Simulation summary

Ta$_{2}$RuCo$_{2}$Ni$_{3}$ (Amm2) by r2SCAN meta-GGA -> ν$_{VRH}$ 0.283, longitudinal wave speed c$_{L}$ in a polycrystal 5.663 km/s, S-wave velocity of the polycrystalline material 3.116 km/s, Debye temperature from elastic constants 446.1 K
Co4Pt2Ni2Al3Si (Fmm2) by DFT (PBEsol) -> ν$_{VRH}$ 0.420, longitudinal wave speed c$_{L}$ in a polycrystal 4.714 km/s, S-wave velocity of the polycrystalline material 1.746 km/s, Debye temperature from elastic constants 247.6 K
Pt7Si (Fm-3m) by DFT (PBEsol) -> ν$_{VRH}$ 0.395, longitudinal wave speed c$_{L}$ in a polycrystal 4.244 km/s, S-wave velocity of the polycrystalline material 1.771 km/s, Debye temperature from elastic constants 243.0 K